First-principles data

At the DFT-r2SCAN level, Cd2ZnGe3O9 (P-3) shows a volume of the conventional unit cell (30 atoms) of 325.2 Å³ and a volume per atom of 10.84 Å³. According to DFT-r2SCAN, LiFeAu₂Al₂ (No. 164) has a unit cell volume of 90.24 Å³ and a number of formula units Z of 1. At the RPBE level, TmIn3 (Pm-3m) shows a volume of the conventional unit cell (Z = 1) of 102.8 Å³. At the r2SCAN+rVV10 level, monoclinic ZnMnIn$_{4}$S$_{8}$ (Cm) shows a unit cell volume of 647.1 Å³, a number of formula units Z of 2 and a volume per atom of 23.11 Å³.